{"formula": "La2GaTe", "sg": "P4/mmm, no. 123", "xc": "DFT (PBEsol)", "unit cell volume [Å³]": 125.2, "number of formula units Z": 1, "volume per atom [Å³]": 31.30}
{"formula": "MgSnZnO3", "sg": "P3m1, no. 156", "xc": "DFT (PBE)", "unit cell volume (12 atoms) [Å³]": 180.1}